According to r²SCAN, LaMnIrGe2(0 0 1) [I-4m2] (top layer half a layer of La, then Ge) has a workfunction of 2.10 eV.

At the r2SCAN+rVV10 level, Sr4As2O(001)/GaAs(100) shows a work of interfacial separation of 1.03 J/m², a shortest interatomic distance across the interface of 2.43 Å and an interface dipole of -1.61 eV.